{"formula": "wurtzite indium monoantimonide", "sg": "P63mc", "xc": "r2SCAN+rVV10", "ΔHf [eV per atom]": -0.19, "experiment": "InSb (zincblende, F-43m): formation enthalpy = -30.5 kJ/mol (300 K)"}
{"formula": "tetragonal Rh4ScY2Ge3", "sg": "P-4m2", "xc": "DFT-r2SCAN", "modulus of elasticity in shear [GPa]": 37.4, "Young's modulus [GPa]": 103, "ν": 0.38, "calculated density [g/cm3]": 7.83, "modulus of hydrostatic compression [GPa]": 141, "elastic anisotropy (universal index)": 1.1}
{"formula": "Cu2Al2Te3Se", "sg": "C2", "case": "electrons", "xc": "HSE06+SOC", "maximum power factor divided by relaxation time at 300 K with a Seebeck coefficient magnitude of at least 100 μV/K [×10¹⁰ W/(m K² s)]": 1.7, "maximum power factor divided by relaxation time at 600 K with a Seebeck coefficient magnitude of at least 100 μV/K [×10¹⁰ W/(m K² s)]": 32}
{"formula": "monoclinic In2Cu2Sr", "sg": "C2/m", "xc": "DFT-r2SCAN", "absorptive part of the interband relative permittivity at 3 eV": 11, "absorptive part of the interband relative permittivity at 5 eV": 4.9}